Formula; Space group; Method; Remark; Result
AcSe; Fm-3m; r2SCAN+rVV10; -; magnetic moment 0.00 μB/formula unit
ζ-MnZn13; -; PBEsol+SOC; other calculations of this phase find no net moment; net magnetic moment 1.20 μB/formula unit
Cu2RhCl6; R-3; rVV10; another spin order may be lower; total spin moment 0.93 μB per formula unit
Sn2CrTe2F2; P-4m2; HSEsol; not the ground state; net magnetic moment 0.00 μB per formula unit
Nb8O13(OH); P2/m; r2SCAN; -; magnetic moment 0.00 μB/formula unit
Pd5AgAu3In; P4/nmm; r2SCAN; -; net magnetic moment 0.00 μB per formula unit
SmYMn2AlGe2Si; Amm2; r2SCAN; 4f moments left out; magnetic moment 0.00 μB/formula unit
Sb2OSe2; C2/m; HSE06+D3; -; total magnetization per formula unit 0.00 Bohr magnetons
lacunar spinel GaNb4S8; -; rVV10; -; net magnetic moment 0.00 μB/formula unit
Tl3BiCu2Te4; C2/m; r2SCAN+rVV10; -; net magnetic moment 0.00 μB per formula unit
MgDy2S3; P-3m1; HSE06; another spin order may be lower; magnetic moment per formula unit 8.21 μB
NbVMo2Se8; Pmm2; r2SCAN; another spin order may be lower; total magnetic moment 1.34 μB per formula unit
L21 Ni2TiGa; -; revTPSS; -; magnetic moment 0.00 μB per formula unit
PSe; P21/c; r2SCAN+rVV10; -; total spin moment per formula unit 0.00 μB
HfPS; Immm; r2SCAN+rVV10; -; net magnetic moment 0.00 μB/formula unit
wurtz-stannite Ag2CdSiS4; -; HSE06; -; magnetic moment per formula unit 0.00 μB